Simulation summary

crystal  symmetry  functional  remark  net moment per formula unit [μB]
trigonal ThNi₅H₆  P3m1  DFT-r2SCAN  -  0.00
tetragonal TaNi₇P₂  I4/mmm  DFT-r2SCAN  -  0.00
Pb2OsO6  P42/mnm  DFT-r2SCAN  -  0.00
rhombohedral Cd₂HfSnO₆  R3  r²SCANh  -  0.00
tetragonal MnHg₂F₆  P4₂/mnm  DFT-r2SCAN  other calculations of this phase find no net moment  4.99
tetragonal MnPt₆Ni  P4/mmm  HISS  other calculations of this phase find no net moment  6.73
Fe3GaAl2  P4/mmm  HISS  other calculations of this phase find no net moment  5.36
monoclinic Sc₃GaO₄  P2₁/c  DFT-r2SCAN  -  0.00